We ran r²SCAN+rVV10 on Cs4TlSbCl12 in I41/amd and found that its ab-plane effective electron mass is 0.89 m_0 and its electron effective mass along c is 0.81 m_0.

We ran r²SCAN+rVV10 on CuAsCl in R3̄m, No. 166 and found that its ab-plane effective electron mass is 0.17 m_0 and its electron effective mass along c is 1.0 m_0.

We ran r²SCAN+U on the bismuth nickel uranium oxide BiNiUO₆ in P3̄, No. 147 and found that its ab-plane effective electron mass is 3.7 m_0 and its electron effective mass along c is 1.8 m_0.

We ran r²SCAN+rVV10 on the hafnium titanium selenide Hf₂TiSe₆ in C2/m, No. 12 and found that its electron effective mass along b is 0.27 m_0, its effective mass of electrons at an angle of 12° to the normal of the ab plane is 0.98 m_0 and its me* at 12° from a is 2.2 m_0.

We ran r²SCAN+rVV10 on C7H9FO2 in C2/c and found that its effective mass of electrons along the crystallographic a axis is 1.3 m_0 and its electron effective mass along b is 1.8 m_0.

When RbNaTcBr6 in P-31c is calculated with r²SCAN+rVV10, the ab-plane effective electron mass is 9.6 m_0 and the electron effective mass along c is 24 m_0.

We ran DFT (r2SCAN) on Ca₄DyO₁₀B₃ in Cm, No. 8 and found that its electron effective mass along a direction 6° from [001] is 0.46 m_0, its electron effective mass along b is 0.74 m_0 and its effective electron mass at 6° to the a* axis is 1.0 m_0.

When Ag2Hf3OF12 in R-3m is calculated with DFT (r2SCAN), the ab-plane effective electron mass is 0.81 m_0 and the electron effective mass along c is 0.71 m_0.

We ran r²SCAN+rVV10 on ordered CrSBr₀.₅Cl₀.₅ in Pmm2, No. 25 and found that its electron effective mass along b is 0.21 m_0, its effective mass of electrons along the crystallographic a axis is 12 m_0 and its electron effective mass along c is 50 m_0.

We ran DFT (r2SCAN) on Sillén-type BiBaO₂Br and found that its electron effective mass along c is 0.48 m_0, its effective mass of electrons along the crystallographic a axis is 0.88 m_0 and its electron effective mass along b is 1.9 m_0.

We ran r²SCAN+rVV10 on C6H10FNO4 in P-1 and found that its electron effective mass at 13° from the b axis is 3.4 m_0, its electron effective mass at 14° from [101̄] is 9.3 m_0 and its electron effective mass at 20° from [101] is 25 m_0.

When SiC (4H, P63mc) is measured, the electron mass is 0.29 m_e (along c, axially averaged analysis, ODCR). When SiC (6H, P63mc) is measured, the electron mass is 0.42 m_e (in the basal plane, 300 K, average perpendicular to c). When 27R-SiC is calculated with DFT (r2SCAN), the ab-plane effective electron mass is 0.34 m_0 and the electron effective mass along c is 1.1 m_0.